bcc Ag by GFN1-xTB (tight binding) => unit cell volume 38.14 Å³, number of atoms in the cell 2
Pd3Au4 in C2/m by r2SCAN => volume of the unit cell 228.9 Å³, number of formula units Z 2